Nb3N2 (R-3c) was studied in r²SCAN, where its MFP below which phonons contribute 50% of κ_lat at 300 K (r²SCAN, BTE) equals 109.8 nm and its 4ph share of heat-carrying phonon scattering at T = 300 K in r2SCAN equals 11.07 %.

ZnZr4N2S (P-6m2) was studied in r²SCAN, where its optical reflectivity R at 450 nm equals 49 %, its optical reflectivity R at 550 nm equals 53 %, its optical reflectivity R at 633 nm equals 58 % and its optical reflectivity R at 650 nm equals 59 %.